DFT results

HSE06 gives Y2AlThN4H (I4/mcm) a calculated electronic band gap of 3.07 eV. r²SCAN+U predicts that Y<sub>2</sub>Cu<sub>2</sub>O<sub>5</sub> (Pna2<sub>1</sub>) has a calculated electronic band gap of 2.06 eV. r²SCAN shifted to the HSE06 gap gives K3PtO2 (Pnnm) a calculated absorption edge offset above E<sub>g</sub> of 0.28 eV, a direct absorption onset at α = 10 μm⁻¹ of 4.15 eV, an α at 589 nm (direct transitions only) of 2.3 per μm and an ideal solar conversion efficiency of a 0.5 micron thick PV cell without phonon-assisted absorption of 6.0 %. r²SCAN+rVV10 gives Cs4La3YS8 (R-3m) an energy separation ΔE to the next valence band of 0.00 eV. r2SCAN gives Cs<sub>3</sub>GdV<sub>2</sub>O<sub>8</sub> (P-3m1) a V 3d PDOS per atom integrated over occupied states of 3.0, an occupied V 3d band center relative to the valence band maximum of -2.67 eV, an O 2p PDOS per atom integrated over occupied states of 4.9 and an occupied O 2p band center relative to the valence band maximum of -1.60 eV. r2SCAN predicts that LaMg2H7 (P41212) has a frequency of the most intense IR-active phonon of 694 cm^-1, an IR intensity of the most intense mode of 4466 km/mol, a total integrated IR intensity of 25654 km/mol and an ω<sub>LO</sub>,max of 1324 cm^-1. r²SCAN+U gives Cu<sub>2</sub>CrTi<sub>3</sub>(PO<sub>4</sub>)<sub>6</sub> (P1) a NN P–O separation of 1.50 Å, a NN Ti–O separation of 1.88 Å, a NN Cr–O separation of 1.93 Å and a NN Cu–O separation of 2.11 Å. r²SCAN+rVV10 gives KLiThSe<sub>3</sub> (Cmcm) (remark: without LO-TO splitting) a highest Γ-point phonon frequency of 422 cm^-1. r2SCAN predicts that Lu<sub>3</sub>Os (Pnma) has a cell volume per atom of 24.3 A^3/atom. r²SCAN+rVV10 with HSE06 band edges gives V on W's site in 2H-WTe2 (P63/mmc) (in the growth that favours it most) a charge-state +1 formation energy (E<sub>F</sub> at the VB maximum) of 0.90 eV, a charge-state 0 formation energy (E<sub>F</sub> at the VB maximum) of 0.78 eV and a charge-state -1 formation energy (E<sub>F</sub> at the VB maximum) of 1.11 eV. PET-OMAD-S (machine-learned potential) predicts that Li<sub>3</sub>PO<sub>4</sub> (Pnma) (+2% biaxial strain parallel to (010)) has a lowest zone-center optical phonon frequency (negative if imaginary) of 82.03 cm^-1. HSE06 gives HfTi<sub>2</sub>O<sub>6</sub> (I4<sub>1</sub>/amd) a calculated smallest valence-to-conduction band separation at the same k-point of 3.85 eV, a calculated density of 5.60 g/cc and a decomposition energy ΔE<sub>d</sub> (compound minus competing phases) of 29 meV/atom. r2SCAN gives AlVO4 (Cmcm) a convex hull distance ΔE<sub>hull</sub> of 21 meV/atom, a cohesive energy of 6.11 eV/atom and a calculated density of 3.65 g/cc. r²SCAN+D4 gives the (1 0 0) surface plane of MoSeS (Pnma) a VBM depth below vacuum of 5.47 eV. PBEsol predicts that LiIO<sub>3</sub> (P6<sub>3</sub>) (+1% uniaxial deformation along [0001]) has an average Poisson strain of -0.095 %. r²SCAN+rVV10 with HSE06 band edges predicts that Pnma GeSe(001) on Fm-3m CaF2(110), fit 2 has a ΔE<sub>v</sub> (GeSe relative to CaF<sub>2</sub>) of 4.61 eV and a ΔE<sub>c</sub> (GeSe relative to CaF<sub>2</sub>) of -3.55 eV.